| compound | symmetry | case | functional | remark | result | lab value |
|---|---|---|---|---|---|---|
| alpha-antimony(III,V) oxide | - | at 300 K | DFT-r2SCAN | - | cubic forces at classical thermal displacements percent of harmonic 13; four phonon percent of heat carrying phonons scattering 6; tunnelling percent of conductivity 7 | - |
| YZrTaO₆ | No. 102 | on the lattice of ScZrTaO6 | DFT-r2SCAN | - | lowest optical phonon at the zone centre (negative if imaginary) -65.99 cm⁻¹; mean electronic relative permittivity 4.528; long-wavelength refractive index (mean over directions) 2.128; birefringence (extraordinary less ordinary index) 0.081 | - |
| Cs₂PbCl₂At₂ | No. 139 | at 6 GPa | DFT-PBEsol | without LO-TO splitting | top optical phonon 246 cm-1 | - |
| KPb2Cl5 | P21/c | on the r2SCAN+rVV10 structure | DD-RSH-CAM with spin-orbit coupling | it relaxed far from the starting structure | calculated band gap 5.02 eV | band gap 4.79 eV (monoclinic) |
| Ta₂MoMn | No. 51 | - | DFT-r2SCAN | - | interband ε2 (3 eV) 21; interband ε2 (5 eV) 17 | - |
| Cu3MgV4O14 | P1 | - | derived from the RPA on the spins' coupling (on r2SCAN+U's orbitals) | too small to rank the orders | lead of the best antiparallel order over parallel spins by the RPA 4.4 meV per magnetic atom | - |
| NaLa₂TaO₆ | No. 14 | - | DFT-PBEsol | doubtful | hole mass (harmonic mean over directions) 2.948 m_e | - |
| monoclinic wolframite scandium orthoniobate | - | -1% uniaxial strain along [001] | MACE-MPA-0+D3(BJ) (machine-learned potential) | - | volume 11.8 Å³/atom | - |
| ScNbC | No. 59 | - | DFT-r2SCAN | - | width of hyperbolic range 0.06 eV; mean interband ε2 from 800 to 2500 nm 29 | - |
| AgTe₂Se₄ | No. 2 | - | r2SCAN+rVV10 | - | interband ε2 (0.5 eV) 12; interband ε2 (0.75 eV) 18; interband ε2 (1 eV) 20; interband ε2 (1.25 eV) 16; interband ε2 (1.5 eV) 18; interband ε2 (2 eV) 29 | - |
| Eu2ScSbO6 | Fm-3m | - | DFT-HSE06 | - | calculated band gap 2.97 eV | - |
| CuAu-ordered GaAs₀.₅P₀.₅ | No. 115 | Ga vacancy | DFT-HSE06 | - | transition level above valence band (-2/-3) 1.20 eV; transition level below conduction band (-2/-3) 0.69 eV | - |
| AgPbPuCl₆ | No. 102 | - | r2SCAN+U | - | energy above hull 40 meV/atom; density 4.71 g/cm³ | - |
| Li₄AgAu₃O₄ | No. 12 | - | SevenNet-l3i5 (machine-learned potential) | - | lowest optical phonon at the zone centre (negative if imaginary) 46.39 cm⁻¹ | - |
| MgBe₂S₃ | No. 9 | F at the S position, site 4a at 0.35 0.4 0.09 | r2SCAN with HSE06 band edges | - | unpaired electrons (charge +1) 0.00; unpaired electrons (charge 0) 1; unpaired electrons (charge -1) 0.00 | - |
| SrMg₄Ni | No. 51 | - | DFT-r2SCAN | - | reflectance (450 nm) 71 %; reflectance (550 nm) 70 %; reflectance (633 nm) 65 %; reflectance (650 nm) 64 % | - |